First-principles data

hybrid DFT (HSE06) predicts that Ba at the Ti position (Ba_Ti) in non-crystalline Ti33.33O66.67 (at.%) (remark: this method failed its lab check; a learned potential made the glass) has a standard deviation of the (0/-1) trap level above E_V among sites of 0.17 eV, a standard deviation of the (-1/-2) trap level above E_V among sites of 0.19 eV and a standard deviation of the (0/-2) trap level above E_V among sites of 0.12 eV.
hybrid DFT (HSE06) predicts that Eu at the Si position (Eu_Si) in non-crystalline Si33.33O66.67 (at.%) (remark: this method failed its lab check; a learned potential made the glass; HSE06 spreads holes too much in silica) has a standard deviation of the (0/-1) trap level above E_V among sites of 0.21 eV and a standard deviation of the (-1/-2) trap level above E_V among sites of 0.38 eV.
hybrid DFT (HSE06) predicts that Cl at the N position (Cl_N) in non-crystalline Si40N40O20 (at.%) (remark: this method failed its lab check in oxides; a learned potential made the glass; the carrier often lies away from the defect) has a standard deviation of the (+2/+1) trap level above E_V among sites of 0.53 eV and a standard deviation of the (+1/0) trap level above E_V among sites of 0.63 eV.
hybrid DFT (HSE06) predicts that C at an interstitial site (C_i) in non-crystalline Zn20Sn20O60 (at.%) (remark: this method failed its lab check; a learned potential made the glass; only 3 of 6 sites gave a value) has a standard deviation of the (+4/+3) trap level above E_V among sites of 0.29 eV.
hybrid DFT (HSE06) gives Sb at the Zr position (Sb_Zr) in non-crystalline Zr33.33O66.67 (at.%) (remark: this method failed its lab check; a learned potential made the glass) a standard deviation of the (+1/0) trap level above E_V among sites of 0.21 eV, a standard deviation of the (0/-1) trap level above E_V among sites of 0.35 eV and a standard deviation of the (+1/-1) trap level above E_V among sites of 0.26 eV.